DFT results

With r²SCAN, we obtain for neutral antisite iridium on the lanthanum sublattice in tetragonal La2FeIr4Ge3 in P-4m2, no. 115 (30 atoms per supercell) (remark: not the ground state) an average outward displacement of the defect's nearest neighbors of -0.053 Å and a maximum host-atom displacement of 0.116 Å.